Calculated properties

formula & space group & case & theory & remark & result \\
\hline
ordered Hf$_{0.5}$Zr$_{0.5}$O$_2$ & Pc & pair made of a strontium atom occupying a hafnium lattice site and a lanthanum atom occupying a hafnium lattice site, ordered arrangement of the alloy atoms & HSE06 & the host may rearrange around La_Hf–Sr_Hf(-1) & binding energy for La$_{\mathrm{Hf}}$[-] + Sr$_{\mathrm{Hf}}$[0] -> (La$_{\mathrm{Hf}}$-Sr$_{\mathrm{Hf}}$)[-] (energy cost of separating the pair) -0.03 eV \\
Si2N2O & Cmc21 & B on Si's site next to interstitial H & HSE06 & B_Si–H_i(-2) is lower with its parts further apart & binding energy for B$_{\mathrm{Si}}$[-] + H$_{\mathrm{i}}$[-] -> (B$_{\mathrm{Si}}$-H$_{\mathrm{i}}$)[2-] (energy cost of separating the pair) -0.68 eV \\
sapphire (aluminium oxide) & - & pair made of hydrogen in an interstitial position and a carbon atom occupying an aluminum lattice site & HSE06 & C_Al–H_i(-2) has rearranged away from the named sites & binding energy for C$_{\mathrm{Al}}$[-] + H$_{\mathrm{i}}$[-] -> (C$_{\mathrm{Al}}$-H$_{\mathrm{i}}$)[2-] (energy cost of separating the pair) 3.71 eV \\
hexagonal La2O3 & P-3m1 & N on O's site next to Zr on La's site & PBE0 & - & binding energy for N$_{\mathrm{O}}$[-] + Zr$_{\mathrm{La}}$[+] -> (N$_{\mathrm{O}}$-Zr$_{\mathrm{La}}$)[0] (energy cost of separating the pair) 0.54 eV; binding energy for N$_{\mathrm{O}}$[-] + Zr$_{\mathrm{La}}$[-] -> (N$_{\mathrm{O}}$-Zr$_{\mathrm{La}}$)[2-] (energy cost of separating the pair) 0.28 eV \\